When monoclinic PtS6F2 (C2/m) is calculated with r2SCAN+rVV10, the volume of the conventional unit cell (18 atoms) is 355.2 Å³ and the volume per atom is 19.74 Å³.